Computed values

| compound | space group | method | remark | result |
|---|---|---|---|---|
| B3 Cr3 Rh1 | Cmcm, No. 63 | r2SCAN | - | average volume of chromium atoms by Bader partitioning 9.5 Å^3; average volume of rhodium atoms by Bader partitioning 15.1 Å^3; average volume of boron atoms by Bader partitioning 8.3 Å^3 |
| C17H13FN2OS | P-1 | r²SCAN+rVV10 | - | formation energy from the elements -0.12 eV atom⁻¹ |
| Co1 Cu11 Ni4 | R-3m, No. 166 | r2SCAN | - | density 9.26 g/cm3; formation energy ΔEcp relative to the most competing phases 15 meV/atom; atomisation energy per atom 4.12 eV atom⁻¹; DOS(EF) 0.57 per eV per atom |
| PdNi2In | P4/mmm | PBEsol | - | bulk modulus K 174 GPa |
| As1 Ca2 Ge3 Pd4 | P-4m2, No. 115 | r2SCAN | - | C11 119 GPa; C12 72.4 GPa; C13 96.7 GPa; C33 134 GPa; C44 18.4 GPa; C66 16.4 GPa |
| CsSn6Te8 | C2/m | r²SCAN+rVV10 | - | magnetization M 0.00 μB/atom |
| La2PdPt | R-3m | r2SCAN | - | principal component of the electric field gradient at the lanthanum site 0.06 ×10²¹ V/m²; La-site field-gradient asymmetry parameter 0.00; unsigned quadrupole coupling constant (QCC) of La 0.323 MHz; highest La NQR frequency 0.069 MHz; principal component of the electric field gradient at the palladium site -0.66 ×10²¹ V/m²; Pd-site field-gradient asymmetry parameter 0.00 |
| Ba2 Ca1 Mo1 O6 | C2/m, No. 12 | r2SCAN | - | electron effective mass m* 0.98 m0 |
| Ag6 Pt5 | C2/m, No. 12 | r2SCAN | - | N(EF) with SOC 0.54 per eV per atom |
| Al1 F6 Na1 Pb1 | P-31c, No. 163 | r2SCAN | - | mean atomic volume 14.2 Å3/atom |
| La2 Li1 Nb1 O6 | R3, No. 146 | PBEsol | doubtful | electron effective mass m* 2.04 m0 |
| Nb7 O21 Sr6 | R-3, No. 148 | r2SCAN | - | Sr 4d partial density of states at the Fermi level per eV per Sr atom 0.034; Nb 4d partial density of states at the Fermi level per eV per Nb atom 0.90; O 2p partial density of states at the Fermi level per eV per O atom 0.045 |